DFT results

crystal & symmetry & functional & remark & result \\
\hline
hexagonal Ta$_2$BS & P6$_3$/mmc, No. 194 & DFT (r2SCAN) & - & magnetic moment 0.00 μB per formula unit \\
tetragonal La$_2$Ni$_3$MnSi$_4$ & P$\bar{4}$m2, No. 115 & DFT-PBEsol & another spin order may be lower & net moment m per formula unit 2.29 μB \\
monoclinic Li$_2$Mn$_3$Fe$_2$O$_{10}$ & Cm, No. 8 & r2SCAN+U & - & magnetic moment 3.00 μB per formula unit \\
monoclinic In$_4$Se$_5$S & C2/m, No. 12 & r2SCAN+rVV10 & - & net moment m per formula unit 0.00 μB \\
rhombohedral MnBO$_3$ & R$\bar{3}$, No. 148 & LAK & - & net magnetic moment 1.0 μB per formula unit \\
monoclinic Ca$_4$MnFeN$_4$ & Cm, No. 8 & DFT (r2SCAN) & not the ground state & magnetic moment 5.0 μB/formula unit \\
CaLaCoGa & F-43m & WC & not the ground state & magnetic moment per formula unit 1.02 μB \\
tetragonal CsK$_2$BP$_2$ & I4/mmm, No. 139 & r2SCAN+rVV10 & - & net magnetic moment 0.00 μB/formula unit \\
tetragonal Y$_2$AsSe & P4/mmm, No. 123 & r2SCAN+rVV10 & - & magnetic moment 0.00 μB/formula unit \\
rhombohedral Nd$_3$Th$_4$N$_7$ & R3, No. 146 & DFT (r2SCAN) & 4f moments left out & magnetic moment per formula unit 0.00 μB \\
hexagonal NbMnIn & P6$_3$/mmc, No. 194 & hybrid DFT (HSE06) & another spin order may be lower & total spin moment 2.60 μB per formula unit \\
NiAs-type chromium monotelluride & - & DFT-PBE & not the ground state & magnetic moment 0.00 μB per formula unit \\